Ga2AlP3 (Cm) (at 2 GPa) was studied in HSE06@PBE, where its theoretical smallest direct gap equals 2.357 eV.